Calculated properties

Compound & Symmetry & System & Functional & Remark & Result \\
\hline
SrZn2MnF8 & I-4 & - & r²SCAN+U & - & μ_0M_s 0.38 T \\
SrPbSe2 & P4/mmm & - & GGA-PBEsol & - & hole effective mass (harmonic mean over directions) 0.128 mₑ; Voigt–Reuss–Hill shear modulus 27.15 GPa; E_VRH 68.92 GPa; elastic modulus C11 86.72 GPa; elastic modulus C12 47.24 GPa \\
Ba8AgO2 & C2/c & - & r²SCAN+rVV10 & - & elastic modulus c11 17.4 GPa; elastic modulus c12 9.6 GPa; elastic modulus c13 6.1 GPa; elastic modulus c22 16.0 GPa; elastic modulus c23 6.4 GPa; elastic modulus c33 14.3 GPa \\
Pd6MnV & P4/mmm, No. 123 & under an applied pressure of 10 GPa & r2SCAN meta-GGA & - & density of states N(E) averaged over approximately EF ± 0.2 eV 0.655 states/eV per atom; spin polarisation of the electronic states near the Fermi level 20.34 %; largest single-site spin moment (m_max) 4.238 μ_B \\
MgFeP2O7 & P-1 & - & r²SCAN+U & - & bulk elastic modulus 114 GPa \\
GaBe2GeSiN5 & C2, No. 5 & - & r2SCAN meta-GGA & - & E_f -0.96 eV atom⁻¹ \\
Ca2Ni3Zn2 & C2/m & - & r2SCAN meta-GGA & - & atomic volume 16.8 Å³ per atom \\
Y2TeO6 & P21/c & - & r2SCAN meta-GGA & - & per-atom electron population of the occupied Y(4d) states 1.1; occupied Y 4d band center relative to the valence band maximum -2.47 eV; per-atom electron population of the occupied Te(5s) states 0.7; occupied Te 5s band center relative to the valence band maximum -8.68 eV; per-atom electron population of the occupied Te(5p) states 1.2; occupied Te 5p band center relative to the valence band maximum -4.93 eV \\
Ra2OIF & C2/m & - & r²SCAN+rVV10 shifted to the HSE06 gap & - & direct-transition absorption onset at α = 1 × 10⁴ cm⁻¹ 4.23 eV; calculated offset of the absorption onset above the band gap 0.46 eV; direct-transition absorption onset at α = 10 × 10⁴ cm⁻¹ 5.35 eV; 589 nm absorption coefficient due to k-conserving transitions 0.00 per μm; ideal solar conversion efficiency of a 0.5 micron thick PV cell without phonon-assisted absorption 0.0 % \\
LTO NiLa2O4 & - & - & r²SCAN+U & - & abs(CQ) for Ni 39.8 MHz; highest-frequency Ni NQR line 19.9 MHz \\
CsPuI6 & P-1 & - & r²SCAN+U & - & energy above the convex hull 142 meV atom⁻¹; crystal density 4.82 g/cm3 \\
lindgrenite (Cu3Mo2O10H2) & - & - & r2SCAN meta-GGA & - & K/μ 1.72; speed of sound (longitudinal) 4.69 km s⁻¹; shear wave velocity 2.69 km s⁻¹; average speed of sound 2.98 km s⁻¹; Debye temperature 385 K; minimum lattice thermal conductivity κ_min 1.1 W/(m·K) \\
P4/nmm HfSiS(001) on a F-43m BeS(100) substrate & - & - & r²SCAN+rVV10 & this method failed a lab check: work of separation & work of interfacial separation 0.78 J/m² \\
Sc6HfIn5 & Immm & - & r2SCAN meta-GGA & - & DOS at EF 0.69 per eV per atom \\
C16H15N3O4 & P-1, No. 2 & - & r²SCAN+rVV10 & - & effective mass of holes at an angle of 27° to [1−1−1] 12 mₑ; effective mass of holes at an angle of 19° to [110] 13 mₑ; effective mass of holes at an angle of 16° to [101] 41 mₑ \\
RbFr3Te2 & P-4m2, No. 115 & - & r²SCAN+rVV10 shifted to the HSE06 gap & - & long-wavelength refractive index 1.96; ε∞ 3.83; n(589 nm) 2.10; birefringence Δn at long wavelengths 0.001; optical anisotropy Δn (589 nm) 0.002; direct-transition absorption onset at α = 1 × 10⁴ cm⁻¹ 2.70 eV \\
C24H26O6S2 & P-1 & - & HSE06 hybrid DFT & - & calculated smallest direct band-gap energy Eg,dir 3.78 eV; calculated Eg (with SOC) 3.69 eV \\
Cs2SiP2 & Ibam, No. 72 & - & HSE06 hybrid DFT & - & net magnetic moment μ 0.00 μB/atom \\
CaF2 & Fm-3m & Na on Ca's site next to a vacancy of F & r2SCAN meta-GGA & - & (+/0) donor level above the valence band -0.10 eV; (0/-) acceptor level above the valence band 7.13 eV; (-/2-) double acceptor level above the valence band 8.19 eV \\
Ga8Ag3La3 & Immm, No. 71 & - & r2SCAN meta-GGA & - & G 42.7 GPa; Young's modulus of elasticity 108 GPa; transverse contraction ratio 0.27; crystal density 7.52 g/cm3; modulus of hydrostatic compression 76.7 GPa; AU 0.44 \\
RbNCO & R3m, No. 160 & - & vdW-DF2 & - & atomic volume 23.2 Å³ per atom \\
bixbyite diindium trioxide & - & H-vacancy pair (H_{i}–V_{O}) & HSE06 hybrid DFT & - & metastable (3+/2+) triple donor level above the valence band 2.26 eV; metastable (3+/2+) triple donor level below the conduction band 0.34 eV \\
Ga4Mg3Y2 & Cmce, No. 64 & - & r2SCAN meta-GGA & - & imaginary part of the interband dielectric function at 0.5 eV 85; imaginary part of the interband dielectric function at 0.75 eV 51; imaginary part of the interband dielectric function at 1 eV 41; imaginary part of the interband dielectric function at 1.25 eV 41; imaginary part of the interband dielectric function at 1.5 eV 34; imaginary part of the interband dielectric function at 2 eV 25 \\
(NH4)2(N2H6)(SO4)2 & P-1 & - & r²SCAN+rVV10 & - & per-atom electron population of the occupied O(2p) states 4.9; occupied O 2p band center relative to the valence band maximum -2.43 eV \\